Computed values

We ran DFT (PBEsol) on In2GaPAs2 in P3m1, no. 156 and found that its unit cell volume is 152.7 Å³, its number of formula units Z is 1 and its volume per atom is 25.45 Å³.